crystal	space group	method	result
Rh12Fe3Ce	R-3m	r2SCAN meta-GGA	unit cell volume (hexagonal axes, 48 atoms) 682.6 Å³
NaNiMnSe3	P21/m	r2SCAN meta-GGA	unit cell volume 252.8 Å³; number of atoms in the cell 12
PdKSe2	R-3m	r2SCAN meta-GGA	unit cell volume (hexagonal axes, Z = 18) 2169 Å³; volume per atom 30.12 Å³
CdK4P2	R-3m	DFT (PBEsol)	unit cell volume (hexagonal axes, 21 atoms) 729.7 Å³